| Crystal | Space group | Case | Functional | Result | experimental value |
|---|---|---|---|---|---|
| P$_{2}$NH$_{3}$I$_{4}$ | P1 | - | r²SCAN+D4 | density 3.56 g cm⁻³; energy relative to competing phases 127 meV atom⁻¹ | - |
| ordered Cs$_{0.5}$Rb$_{0.5}$Cl | P4/mmm | - | r²SCAN+rVV10 | density 3.78 g cm⁻³; energy relative to competing phases 6 meV atom⁻¹; atomization energy per atom 3.36 eV per atom | - |
| PaCCl | P2$_{1}$3 | - | r²SCAN+rVV10 | density 7.85 g cm⁻³; energy relative to competing phases 367 meV atom⁻¹; atomization energy per atom 6.29 eV per atom | - |
| LaThN2 | R-3m | - | GGA-PBE | density 9.21 g cm⁻³; energy relative to competing phases -60 meV atom⁻¹; atomization energy per atom 6.74 eV per atom; N(E$_{F}$) 0.35 per eV per atom | - |
| KLi2AlF6 | Imm2 | - | r²SCAN+rVV10 | density 2.61 g cm⁻³; energy relative to competing phases 48 meV atom⁻¹; atomization energy per atom 4.80 eV per atom | - |
| NaAsTe$_{2}$ | Ccc2 | - | r²SCAN+rVV10 | density 4.96 g cm⁻³; atomization energy per atom 2.70 eV per atom | - |
| Li$_{2}$HfI$_{6}$ | P312 | - | r²SCAN+rVV10 | density 5.26 g cm⁻³; energy relative to competing phases 37 meV atom⁻¹; atomization energy per atom 3.24 eV per atom | - |
| KScP$_{2}$O$_{7}$ | P312 | - | r2SCAN meta-GGA | density 2.90 g cm⁻³; energy relative to competing phases 56 meV atom⁻¹; atomization energy per atom 5.68 eV per atom | - |
| InZrSe$_{2}$ | R$\bar{3}$m | - | r²SCAN+rVV10 | density 5.90 g cm⁻³; energy relative to competing phases 80 meV atom⁻¹; atomization energy per atom 4.60 eV per atom; N(E$_{F}$) 0.53 per eV per atom | - |
| SrLaIr | F$\bar{4}$3m | - | GGA-PBE | density 7.57 g cm⁻³; energy relative to competing phases 111 meV atom⁻¹; atomization energy per atom 4.75 eV per atom; N(E$_{F}$) 0.55 per eV per atom | - |
| TiOs3 | Pm-3m | - | GGA-PBE | density 17.56 g cm⁻³; energy relative to competing phases 229 meV atom⁻¹; atomization energy per atom 7.75 eV per atom; N(E$_{F}$) 1.35 per eV per atom | - |
| BeCN$_{2}$ | R3m | - | r2SCAN meta-GGA | density 2.33 g cm⁻³; energy relative to competing phases 149 meV atom⁻¹; atomization energy per atom 5.69 eV per atom | - |
| Pr2ZnO4 | Cmce | - | r2SCAN meta-GGA | density 7.12 g cm⁻³ | - |
| Pt$_{3}$Be | P4/mmm | - | r2SCAN meta-GGA | density 18.50 g cm⁻³; energy relative to competing phases 7 meV atom⁻¹; atomization energy per atom 5.64 eV per atom; N(E$_{F}$) 0.58 per eV per atom | - |
| BaBiO$_{2}$Br | P4/mmm | - | r²SCAN+rVV10 | density 6.90 g cm⁻³; energy relative to competing phases 134 meV atom⁻¹; atomization energy per atom 4.45 eV per atom | - |
| CsCO$_{2}$N$_{4}$ | P$\bar{1}$ | - | r2SCAN meta-GGA | density 3.16 g cm⁻³; atomization energy per atom 4.32 eV per atom | - |
| Lu3O4Cl | P4/mmm | - | r2SCAN meta-GGA | density 8.19 g cm⁻³; atomization energy per atom 6.66 eV per atom | - |
| ordered In$_{0.5}$Ga$_{0.5}$I | Pmma | - | r2SCAN meta-GGA | density 5.11 g cm⁻³; energy relative to competing phases 77 meV atom⁻¹; atomization energy per atom 2.35 eV per atom | - |
| CaC$_{6}$ | R$\bar{3}$m | - | r2SCAN meta-GGA | density 2.57 g cm⁻³; atomization energy per atom 6.89 eV per atom; N(E$_{F}$) 0.20 per eV per atom | - |
| Rb$_{2}$BaZnF$_{6}$ | P2$_{1}$ | - | r2SCAN meta-GGA | density 4.46 g cm⁻³; energy relative to competing phases 61 meV atom⁻¹; atomization energy per atom 4.22 eV per atom | - |
| BaTcSi | P4/nmm | - | optB86b-vdW | density 6.00 g cm⁻³; energy relative to competing phases 112 meV atom⁻¹; N(E$_{F}$) 1.29 per eV per atom | - |
| NpVB4 | Pbam | - | r2SCAN meta-GGA | density 9.00 g cm⁻³; energy relative to competing phases 7 meV atom⁻¹; atomization energy per atom 6.33 eV per atom; N(E$_{F}$) 0.38 per eV per atom | - |
| zincblende Si$_{0.5}$Ge$_{0.5}$ | F$\bar{4}$3m | under biaxial strain of -0.8% in the (001) plane | GGA-PBEsol | density 3.937 g cm⁻³; mean nearest-neighbour distance 2.398 Å; smallest first-neighbour distance of silicon 2.398 Å; maximum distance from Si to its first-shell neighbors 2.398 Å; lattice strain perpendicular to the (001) planes 0.619 % | - |
| ScNi | Cmcm | - | r2SCAN meta-GGA | density 5.28 g cm⁻³; energy relative to competing phases 27 meV atom⁻¹; atomization energy per atom 4.78 eV per atom; N(E$_{F}$) 0.72 per eV per atom | - |
| Cr$_{2}$VO$_{6}$ | Cm | - | r²SCAN+U | density 4.77 g cm⁻³; energy relative to competing phases 34 meV atom⁻¹; N(E$_{F}$) 0.15 per eV per atom | - |
| YSb | P6$_{3}$/mmc | spin polarisation off | GGA-PBE | density 5.68 g cm⁻³; atomization energy per atom 4.55 eV per atom; N(E$_{F}$) 0.16 per eV per atom | YSb (Fm-3m): cohesive energy 911 kJ/mol (heats of formation); YSb (cubic, Fm-3m): density 5.97 g/cm³ |
| CuTeCl | Cmcm | - | r2SCAN meta-GGA | density 4.86 g cm⁻³; energy relative to competing phases 91 meV atom⁻¹; atomization energy per atom 2.84 eV per atom | - |
| UPS | Pmma | - | r2SCAN meta-GGA | density 8.22 g cm⁻³; energy relative to competing phases -88 meV atom⁻¹; atomization energy per atom 5.42 eV per atom; N(E$_{F}$) 0.51 per eV per atom | - |
| RbLiMoO$_{4}$ | P3 | - | r²SCAN+U | density 3.43 g cm⁻³ | - |
| PrAu4Zn2 | I4/mmm, No. 139 | - | r2SCAN meta-GGA | density 13.39 g cm⁻³; energy relative to competing phases -15 meV atom⁻¹; N(E$_{F}$) 0.45 per eV per atom | - |
| Mg$_{3}$Ir | P6$_{3}$/mmc | - | r2SCAN meta-GGA | density 5.98 g cm⁻³; energy relative to competing phases 16 meV atom⁻¹; atomization energy per atom 3.40 eV per atom; N(E$_{F}$) 0.35 per eV per atom | - |
| AgRuO$_{3}$ | R$\bar{3}$c | - | r2SCAN meta-GGA | density 6.71 g cm⁻³; energy relative to competing phases -19 meV atom⁻¹; atomization energy per atom 4.34 eV per atom | - |